| Formula | Case | Functional | Remark | Result |
|---|---|---|---|---|
| amorphous InGaZnO (atomic ratio In:Ga:Zn:O = 14.3:14.3:14.3:57.1) | Mn(Ga), arithmetic mean over sites | HSE06 | this method missed its lab check; a learned potential made the glass | vertical level above valence band (charge +1 to 0) 2.68 eV; vertical level below conduction band (charge +1 to 0) 0.05 eV; vertical level above valence band (charge 0 to +1) 0.10 eV; vertical level below conduction band (charge 0 to +1) 2.59 eV |
| Hf33.33O66.67 glass | vanadium incorporated on the Hf site, mean over sites | HSE06 | this method missed its lab check; a learned potential made the glass | vertical level above valence band (charge -1 to 0) 1.49 eV; vertical level below conduction band (charge -1 to 0) 4.12 eV; vertical level above valence band (charge -2 to -1) 3.06 eV; vertical level below conduction band (charge -2 to -1) 2.56 eV |
| amorphous ZrO2 | Sn on Zr's site, mean over sites | HSE06 | this method missed its lab check; a learned potential made the glass | vertical level above valence band (charge -1 to 0) 2.73 eV; vertical level below conduction band (charge -1 to 0) 2.47 eV; vertical level above valence band (charge -1 to -2) 4.72 eV; vertical level below conduction band (charge -1 to -2) 0.49 eV; vertical level above valence band (charge -2 to -1) 1.84 eV; vertical level below conduction band (charge -2 to -1) 3.37 eV |